DFT results

calcite BLuO3 (R-3c) | r2SCAN, averaged at 300 K, over all directions | mean hole mass 1.56 mₑ
F4SrTl2 (I4/mmm) | r2SCAN, without spin-orbit coupling, averaged at 300 K | mean hole mass 1.75 mₑ